DFT results

| formula | space group | method | result |
|---|---|---|---|
| KTlTeCl6 | P42/mmc, tetragonal | PET-OMat-S (machine-learned potential) | unit cell volume (Z = 2) 559.8 Å³ |
| SnSO | P213, cubic | SevenNet-0 (machine-learned potential) | unit cell volume 193.9 Å³; number of atoms in the cell 12; volume per atom 16.16 Å³ |
| Ti3Se2S4 | C2/m, monoclinic | r2SCAN+D3(BJ) | unit cell volume 361.3 Å³; number of formula units Z 2 |
| Te4O4SeS3 | Cm | MACE-MPA-0+D3(BJ) (machine-learned potential) | volume of the conventional unit cell 486.0 Å³; number of formula units Z 2; volume per atom 20.25 Å³ |
| TlZrTe2 | P3m1 | r2SCAN+rVV10 | unit cell volume (4 atoms) 129.5 Å³ |
| tellurium (Te) | I4/mmm, tetragonal | PBE | conventional cell volume (8 atoms) 263.4 Å³ |
| Hf3ZrPb8 | Cm, monoclinic | r2SCAN | conventional cell volume (24 atoms) 603.3 Å³; volume per atom 25.14 Å³ |
| Hf4ZrVN4 | Cm | HSE06 | unit cell volume 266.2 Å³; number of atoms in the cell 20 |
| LaRhAsO | P4/nmm | r2SCAN | cell volume 146.2 Å³; number of formula units Z 2; volume per atom 18.27 Å³ |
| Ga3AlAs4 | P3m1, trigonal | GFN1-xTB (tight binding) | volume of the unit cell 187.3 Å³; number of atoms in the cell 8 |
| GaAl6As6P | R3m | optB88-vdW | unit cell volume (hexagonal axes) 975.3 Å³; number of formula units Z 3; volume per atom 23.22 Å³ |
| SiSn | F-43m | PET-OMAD-S (machine-learned potential) | conventional cell volume 215.3 Å³; number of formula units Z 4; volume per atom 26.91 Å³ |